{"compound": "WYbBa₂O₆", "space_group": "P1̄", "method": "r2SCAN+U", "cell volume [Å³]": 147.4, "number of atoms in the cell": 10}
{"compound": "UBaRb₂Se₄", "space_group": "P2/m", "method": "r2SCAN+rVV10", "cell volume [Å³]": 275.3, "number of formula units Z": 1}
{"compound": "Hg₆Er₂Ca", "space_group": "R3̄m", "method": "DFT-r2SCAN", "volume of the conventional unit cell (hexagonal axes) [Å³]": 639.6, "number of formula units Z": 3}
{"compound": "Zn₆S₃Se₂Te", "space_group": "P4/mmm", "method": "SevenNet-l3i5 (machine-learned potential)", "unit cell volume [Å³]": 228.2, "number of formula units Z": 1}
{"compound": "WCl4", "space_group": "C2/m", "method": "r2SCAN+D3(BJ)", "unit cell volume (Z = 4) [Å³]": 461.5, "volume per atom [Å³]": 23.07}
{"compound": "In₂Ba₃Ge₂", "space_group": "Immm", "method": "DFT-PBEsol", "unit cell volume [Å³]": 464.4, "number of formula units Z": 2}
{"compound": "TcRbF₄", "space_group": "C2/c", "method": "r2SCAN+rVV10", "unit cell volume [Å³]": 366.2, "number of atoms in the cell": 24}
{"compound": "SnAuBa", "space_group": "P6₃/mmc", "method": "PET-OMat-S (machine-learned potential)", "volume of the unit cell [Å³]": 198.2, "number of formula units Z": 2}
{"compound": "Pb2Se3S", "space_group": "Fmm2", "method": "DFT-HSE06", "volume of the conventional unit cell [Å³]": 630.9, "number of atoms in the cell": 24, "volume per atom [Å³]": 26.29}
{"compound": "terbium diboride", "space_group": "P6/mmm", "method": "DFT-r2SCAN", "cell volume (3 atoms) [Å³]": 36.90}
{"compound": "LaAgInGa2", "space_group": "Imm2", "method": "PBEsol+D3", "cell volume [Å³]": 210.8, "number of formula units Z": 2, "volume per atom [Å³]": 21.08}
{"compound": "Rh₆MgCu₇O₁₄", "space_group": "P1̄", "method": "DFT-r2SCAN", "unit-cell volume (28 atoms) [Å³]": 324.5}
{"compound": "Tl2MoI6", "space_group": "R-3", "method": "r2SCAN+U+rVV10", "unit cell volume (hexagonal axes) [Å³]": 1026, "number of formula units Z": 3}
{"compound": "Mg₂Ca₆N", "space_group": "Fm3̄m", "method": "DFT-PBEsol", "cell volume [Å³]": 1062, "number of formula units Z": 4}
{"compound": "Au₃Y", "space_group": "Pmmn", "method": "vdW-DF-cx", "unit cell volume (8 atoms) [Å³]": 154.2}
{"compound": "NbTeSeBr₂", "space_group": "P1̄", "method": "r2SCAN+D4", "volume of the conventional unit cell (Z = 2) [Å³]": 286.6}
{"compound": "AlSn₃", "space_group": "P6̄m2", "method": "DFT-PBE", "volume of the unit cell (4 atoms) [Å³]": 101.4}
{"compound": "AgNaO", "space_group": "I4/mmm", "method": "PET-OMAD-S+D3(BJ) (machine-learned potential)", "unit cell volume [Å³]": 389.3, "number of formula units Z": 8}
{"compound": "silver thiophosphate", "space_group": "Pmn2₁", "method": "DFT-r2SCAN", "cell volume V (16 atoms) [Å³]": 343.5}
{"compound": "Mo₂TaNb", "space_group": "Fm3̄m", "method": "DFT-PBE", "cell volume V [Å³]": 269.1, "number of formula units Z": 4}
{"compound": "NbTa₄Hf", "space_group": "P3̄m1", "method": "DFT-r2SCAN", "volume of the unit cell [Å³]": 111.5, "number of atoms in the cell": 6}
{"compound": "Bi2GeS", "space_group": "I-42d", "method": "DFT-HSE06", "volume of the unit cell (Z = 4) [Å³]": 552.4}
{"compound": "ZrSnSr₂O₆", "space_group": "P4/mmm", "method": "rigid-ion Morse (force field)", "volume of the unit cell (10 atoms) [Å³]": 139.3, "volume per atom [Å³]": 13.93}
{"compound": "Ti₆As", "space_group": "P3̄1m", "method": "DFT (LDA)", "unit cell volume [Å³]": 121.8, "number of atoms in the cell": 7}
{"compound": "Mg₇Se₃Te₄", "space_group": "R3m", "method": "PET-MAD-S 1.6 (machine-learned potential)", "volume of the conventional unit cell (hexagonal axes) [Å³]": 1277, "number of formula units Z": 3}
{"compound": "CaAg2InS4", "space_group": "I-42m", "method": "DFT-r2SCAN", "conventional cell volume (16 atoms) [Å³]": 353.6}
{"compound": "CdRe₃Ge₂", "space_group": "P6/mmm", "method": "r2SCAN+rVV10", "unit-cell volume [Å³]": 106.3, "number of atoms in the cell": 6}
{"compound": "Ge₃Si", "space_group": "R3̄m", "method": "DFT-r2SCAN", "volume of the conventional unit cell (hexagonal axes) [Å³]": 529.7, "number of formula units Z": 6, "volume per atom [Å³]": 22.07}
{"compound": "ordered GeS₀.₄Se₀.₄Te₀.₂", "space_group": "R3m", "method": "DFT-PBEsol", "unit-cell volume (hexagonal axes) [Å³]": 650.3, "number of atoms in the cell": 30}
{"compound": "ν-europium borate", "method": "DFT-r2SCAN", "volume of the conventional unit cell [Å³]": 237.0, "number of atoms in the cell": 20}
{"compound": "In₂GeSiO₇", "space_group": "Cm", "method": "SevenNet-l3i5 (machine-learned potential)", "unit cell volume [Å³]": 284.0, "number of atoms in the cell": 22}
{"compound": "yttrium niobate", "space_group": "P2/c", "method": "DFT-HSE06", "unit cell volume [Å³]": 145.8, "number of atoms in the cell": 12}